Simulation summary

Y2Mn2O5 (Pnma) by DFT-HSE06 => net magnetic moment 0.00 μB/atom
Cr3Zn3O8 (R-3m, rhombohedral), moments aligned ↑↑↓ by DFT-PBEsol => net magnetic moment 0.18 μB/atom
Hg2CrAl3O8 (R-3m, rhombohedral) by revTPSS => net magnetic moment 0.21 μB/atom
Hf2ZrN4 (Fd-3m) by r2SCANh => net magnetic moment 0.00 μB/atom
LiTl3Np2Te6 (C2/m) by r2SCAN+rVV10 => net magnetic moment 0.00 μB/atom
InTeI (P3m1, trigonal) by r2SCAN+rVV10 => net magnetic moment 0.00 μB/atom
Zr2CuGeSi3 (Cmcm, orthorhombic) by DFT-r2SCAN => net magnetic moment 0.00 μB/atom
CrNi5 (Cmmm), on the lattice of WNi5 by optB86b-vdW => net magnetic moment 0.28 μB/atom
RuCoPbO6 (P312, trigonal), -2.25% uniaxial strain parallel to [0001] by DFT-PBEsol => net magnetic moment 0.11 μB/atom
Y2Sn2Se5 (P-3m1, trigonal) by r2SCAN+rVV10 => net magnetic moment 0.00 μB/atom
BaCr2O5 (Pmmn), +4.5% uniaxial strain along [001], other dimensions held by r2SCAN+rVV10 => net magnetic moment 0.00 μB/atom
RbAl(SeO4)2 (P-3) by DFT-r2SCAN => net magnetic moment 0.00 μB/atom